First-principles data

| Compound | Space group | System | Theory | Remark | Result |
|---|---|---|---|---|---|
| Bi4As2S3 | P-3m1 | holes | HSE06 + SOC | - | thermoelectric power at 900 K and a carrier density of 1e+20 cm⁻³ 154 uV/K |
| Cu₂Zn₇ | P3̄1m | - | r2SCAN | - | shear modulus G 30.4 GPa; elastic modulus 83.4 GPa; Poisson coefficient 0.37; density 8.13 g/cm3; bulk modulus B 108 GPa; universal anisotropy index A^U 0.80 |
| CuAlHfS4 | Imma | - | r²SCAN + SOC | The undoped crystal's own electrons and holes change the coefficient by 10 μV/K or more up to 10¹⁹ per cm³ at 600 K and up to 10²⁰ at 900 K, and the second set's often at heavier doping and lower temperature too. Those values, of which some even have their sign reversed, hang on the gap, and on giving electrons and holes the same relaxation time. r2SCAN usually makes a gap too narrow. HSE06 gives these bands a gap of 1.08 eV | σ/τ at zero doping and T = 300 K 0.0010 ×10¹⁸ per Ω m s; σ/τ at zero doping and T = 600 K 0.12 ×10¹⁸ per Ω m s; σ/τ at zero doping and T = 900 K 0.78 ×10¹⁸ per Ω m s |
| C₄H₅CdN₂O₄P | P2₁/c | - | r²SCAN+rVV10 | - | incompressibility 27 GPa |
| Ca₂TaN₃ | C2/m | - | r2SCAN | - | electron effective mass m* 0.37 m₀ |
| C₆H₁₂Cl₄Hg₂N₄ | Fddd | - | r²SCAN+rVV10 shifted to the HSE06 gap | - | threshold energy for direct absorption of 1 per micrometer 4.01 eV; calculated E_onset − Eg 0.27 eV; threshold energy for direct absorption of 10 per micrometer 4.48 eV; direct-transition absorption coefficient α(589 nm) 0.00 per μm; maximum theoretical PV efficiency for a 0.5-micrometer-thick absorber (direct absorption only) 0.0 % |
| PbMgF₆ | R3̄ | - | r²SCAN+rVV10 | - | incompressibility 33 GPa |
| a-As–Se–S (40 at.% As, 10 at.% Se and 50 at.% S) | - | - | r²SCAN+rVV10 | a learned potential made the glass | high-frequency dielectric constant 6.65; εs 9.58 |
| LuWO₄Cl | P1̄ | holes | r²SCAN + SOC | - | thermoelectric power at 600 K and a carrier density of 1e+18 cm⁻³ 749 uV/K; thermoelectric power at 600 K and a carrier density of 1e+19 cm⁻³ 550 uV/K; thermoelectric power at 600 K and a carrier density of 1e+20 cm⁻³ 352 uV/K; thermoelectric power at 600 K and a carrier density of 1e+21 cm⁻³ 147 uV/K |
| HfNbPt₄ | C2/m | - | r2SCAN | - | calculated energy gap 0.0 eV |
| amorphous Si oxynitride with 56% N | - | - | r²SCAN+rVV10 | a learned potential made the glass | high-frequency dielectric constant 3.34; εs 7.00 |
| BiCoPdO₆ | P3̄1c | - | r²SCAN+U | - | real part of the dielectric constant at a wavelength of 633 nm 3.8; ε″(633 nm) 4.9 |
| Y₅NbN₆ | C2/m | - | r2SCAN | - | unscreened plasma energy of the conduction electrons 4.36 eV; smallest principal value of unscreened ħω_p 4.26 eV; lowest plasmon energy 13.51 eV; solar-weighted absorptance of an optically thick sample 56 %; visible light transmission (VLT) through a 10 nm film 80 %; spectral width of the indefinite-permittivity range 0.00 eV |
| CuBiSb₂ | P3̄ | - | r²SCAN+rVV10 | - | density 7.95 g/cm3; decomposition energy ΔEd (compound minus competing phases) 90 meV per atom; E_coh 2.98 eV/atom; electronic DOS g(EF) 0.42 per eV per atom |
| Sc₂Rh₅Sb | Pbam | - | r2SCAN | - | D(EF) with spin-orbit interaction 0.53 per eV per atom |
| BaNCOI | Pnma | (001) facet, 5.9 Å thick | TM | - | CBM depth below vacuum 2.1 eV |
| BaMg2Zn2 | I4/mmm | - | r2SCAN | - | elastic constant C11 42.8 GPa; elastic constant C12 32.0 GPa; elastic constant C13 29.1 GPa; elastic constant C33 51.7 GPa; elastic constant C44 25.8 GPa; elastic constant C66 15.4 GPa |
| La₉Sb₁₆Br₃ | P6₃/m | - | r²SCAN+rVV10 shifted to the HSE06 gap | - | calculated E_onset − Eg 0.03 eV; threshold energy for direct absorption of 10 per micrometer 0.75 eV; direct-transition absorption coefficient α(589 nm) 78 per μm; maximum theoretical PV efficiency for a 0.5-micrometer-thick absorber (direct absorption only) 9.8 % |
| cesium cobaltinitrite | Fm3̄ | (111) facet, terminated by half a plane of Cs, with 3 O beneath, from the bulk band edges | HSE06 | - | VBM depth below vacuum 6.3 eV |
| β-quartz-type beryllium fluoride | - | electrons | r²SCAN + SOC | - | thermoelectric power at 600 K and a carrier density of 1e+18 cm⁻³ -532 uV/K; thermoelectric power at 600 K and a carrier density of 1e+19 cm⁻³ -335 uV/K; thermoelectric power at 600 K and a carrier density of 1e+20 cm⁻³ -152 uV/K |
| AgCuGa₂SeSTe₂ | P1 | - | optB88-vdW+U | - | electron effective mass m* 0.07 m₀ |
| Sc3PdGa5 | P-62m | - | r2SCAN | - | scandium 3d density of states at the Fermi energy per eV per scandium atom 0.52; palladium 4d density of states at the Fermi energy per eV per palladium atom 0.080; gallium 4s density of states at the Fermi energy per eV per gallium atom 0.010; gallium 4p density of states at the Fermi energy per eV per gallium atom 0.11 |
| Ce₂S₂Te | P3̄m1 | - | mTASK | - | highest spin magnetic moment among all atomic sites 0.969 Bohr magnetons |
| BaSrMnSe₃ | Pnma | (100) facet, Sr-terminated, with Se, Ba, Se, Mn and Se beneath, from the bulk band edges | r²SCAN+rVV10 | - | VBM depth below vacuum 3.0 eV |